Simulation summary

AgScS2 (P3m1, No. 156) was studied in r2SCAN, where its lowest optical phonon at the zone centre (negative if imaginary) equals 46.10 cm⁻¹, its mean linear thermal expansion coefficient at 300 K equals 12.16 10⁻⁶/K, its thermal expansion coefficient across the c axis at 300 K equals 0.366 10⁻⁶/K, its thermal expansion coefficient along the c axis at 300 K equals 35.74 10⁻⁶/K, its mean Grüneisen parameter at 300 K equals 1.482 and its entropy at 298.15 K equals 143.64 J/(mol K).
Within r2SCAN, Al3NP2 (Imm2, No. 44) is found to have a lowest optical phonon at the zone centre (negative if imaginary) of 160.1 cm⁻¹, a mean linear thermal expansion coefficient at 300 K of 4.133 10⁻⁶/K, a mean Grüneisen parameter at 300 K of 0.737, a heat capacity at constant pressure at 300 K of 114.96 J/(mol K) and an entropy at 298.15 K of 102.42 J/(mol K).
Within PET-OMAD-S (machine-learned potential), lanthanum silver oxysulfide (LaAgOS) (P4/nmm, No. 129) is found to have a lowest optical phonon at the zone centre (negative if imaginary) of 54.06 cm⁻¹, a mean linear thermal expansion coefficient at 300 K of 4.864 10⁻⁶/K, a mean Grüneisen parameter at 300 K of 0.553, a heat capacity at constant pressure at 300 K of 92.52 J/(mol K) and an entropy at 298.15 K of 140.64 J/(mol K).
Within PBEsol, gallium orthophosphate (GaPO4) (C222_1, No. 20) is found to have a lowest optical phonon at the zone centre (negative if imaginary) of 61.11 cm⁻¹, a mean linear thermal expansion coefficient at 300 K of 17.10 10⁻⁶/K, a mean Grüneisen parameter at 300 K of 0.451, a heat capacity at constant pressure at 300 K of 98.64 J/(mol K) and an entropy at 298.15 K of 110.10 J/(mol K). In experiments on GaPO4 (alpha-quartz type, P3121), the heat capacity is 92.4 J/(mol K) (single crystal, 298 K). In experiments on GaPO4 (high-cristobalite, F-43m), the linear thermal expansion coefficient is 7.17 10⁻⁶/K (powder, above the low-high cristobalite transition, high-temperature XRD). In experiments on GaPO4 (trigonal, P3121), the standard entropy is 104 J/(mol K).
Within r2SCAN, ordered Ge0.5Sn0.5O2 (P2/c, No. 13) is found to have a lowest optical phonon at the zone centre (negative if imaginary) of 158.2 cm⁻¹, a mean linear thermal expansion coefficient at 300 K of 4.401 10⁻⁶/K, a mean Grüneisen parameter at 300 K of 1.075, a heat capacity at constant pressure at 300 K of 53.16 J/(mol K) and an entropy at 298.15 K of 45.09 J/(mol K).
Within r2SCAN, HfZrN2O (I4mm, No. 107) is found to have a lowest optical phonon at the zone centre (negative if imaginary) of 174.4 cm⁻¹, a mean linear thermal expansion coefficient at 300 K of 0.728 10⁻⁶/K, a mean Grüneisen parameter at 300 K of 0.203, a heat capacity at constant pressure at 300 K of 92.95 J/(mol K) and an entropy at 298.15 K of 98.30 J/(mol K).
scandium(III) telluride (Sc2Te3) (R-3c, No. 167) was studied in PBEsol, where its lowest optical phonon at the zone centre (negative if imaginary) equals 54.72 cm⁻¹, its mean linear thermal expansion coefficient at 300 K equals 10.40 10⁻⁶/K, its mean Grüneisen parameter at 300 K equals 1.180, its heat capacity at constant pressure at 300 K equals 121.15 J/(mol K) and its entropy at 298.15 K equals 202.60 J/(mol K).
rutile-type magnesium hydride (MgH2) (under an applied pressure of 3 GPa) was studied in PBEsol, where its lowest optical phonon at the zone centre (negative if imaginary) equals 145.8 cm⁻¹, its thermal expansion coefficient along the c axis at 300 K equals 6.269 10⁻⁶/K, its heat capacity at constant pressure at 300 K equals 35.49 J/(mol K) and its entropy at 298.15 K equals 32.34 J/(mol K). Experiment gives MgH2 (P42/mnm) at ambient pressure a heat capacity of 8.443 cal/(mol K) (298 K) and a standard entropy of 31.1 J/(mol K) (single crystal, 298 K).
InBPAs (P3m1) was studied in r2SCAN, where its lowest optical phonon at the zone centre (negative if imaginary) equals 71.75 cm⁻¹, its mean linear thermal expansion coefficient at 300 K equals 6.491 10⁻⁶/K, its thermal expansion coefficient across the c axis at 300 K equals 7.979 10⁻⁶/K, its thermal expansion coefficient along the c axis at 300 K equals 3.517 10⁻⁶/K, its mean Grüneisen parameter at 300 K equals 0.888 and its heat capacity at constant pressure at 300 K equals 84.16 J/(mol K).
Within PBEsol, V2MoRu (Fm-3m, No. 225) is found to have a lowest optical phonon at the zone centre (negative if imaginary) of 200.1 cm⁻¹, a mean linear thermal expansion coefficient at 300 K of 6.196 10⁻⁶/K, a mean Grüneisen parameter at 300 K of 1.738, a heat capacity at constant pressure at 300 K of 93.28 J/(mol K) and an entropy at 298.15 K of 105.04 J/(mol K).
HfRuIrAl (F-43m, No. 216) was studied in r2SCAN, where its lowest optical phonon at the zone centre (negative if imaginary) equals 175.8 cm⁻¹, its mean linear thermal expansion coefficient at 300 K equals 6.226 10⁻⁶/K, its mean Grüneisen parameter at 300 K equals 1.743, its heat capacity at constant pressure at 300 K equals 92.92 J/(mol K) and its entropy at 298.15 K equals 116.72 J/(mol K).
chalcopyrite copper gallium selenide (CuGaSe2) (under an applied pressure of 2 GPa) was studied in PBEsol, where its lowest optical phonon at the zone centre (negative if imaginary) equals 60.57 cm⁻¹, its mean linear thermal expansion coefficient at 300 K equals 6.057 10⁻⁶/K, its mean Grüneisen parameter at 300 K equals 0.785, its heat capacity at constant pressure at 300 K equals 94.36 J/(mol K) and its entropy at 298.15 K equals 142.76 J/(mol K). As measured, CuGaSe2 (chalcopyrite, I-42d) at ambient pressure has a linear thermal expansion coefficient of 5.2 10⁻⁶/K (along c, 300 to 670 K).
Within r2SCAN, SnN2 (Pa-3, No. 205) is found to have a lowest optical phonon at the zone centre (negative if imaginary) of 154.1 cm⁻¹, a mean linear thermal expansion coefficient at 300 K of 5.029 10⁻⁶/K, a mean Grüneisen parameter at 300 K of 1.255, a heat capacity at constant pressure at 300 K of 50.91 J/(mol K) and an entropy at 298.15 K of 44.01 J/(mol K).
Au3TaTe4 (P-43m) was studied in PET-OMAD-S (machine-learned potential), where its lowest optical phonon at the zone centre (negative if imaginary) equals 32.30 cm⁻¹, its mean linear thermal expansion coefficient at 300 K equals 4.641 10⁻⁶/K, its mean Grüneisen parameter at 300 K equals 0.245, its heat capacity at constant pressure at 300 K equals 194.48 J/(mol K) and its entropy at 298.15 K equals 381.68 J/(mol K).
SnSi5C6 (P3m1, No. 156) was studied in r2SCAN, where its lowest optical phonon at the zone centre (negative if imaginary) equals 97.08 cm⁻¹, its mean linear thermal expansion coefficient at 300 K equals 2.392 10⁻⁶/K, its mean Grüneisen parameter at 300 K equals 0.690, its heat capacity at constant pressure at 300 K equals 174.0 J/(mol K) and its entropy at 298.15 K equals 134.6 J/(mol K).
Within PET-OMAD-S (machine-learned potential), half-Heusler LiAlGe is found to have a lowest optical phonon at the zone centre (negative if imaginary) of 288.6 cm⁻¹, a mean linear thermal expansion coefficient at 300 K of 13.22 10⁻⁶/K, a mean Grüneisen parameter at 300 K of 1.126, a heat capacity at constant pressure at 300 K of 66.90 J/(mol K) and an entropy at 298.15 K of 75.39 J/(mol K).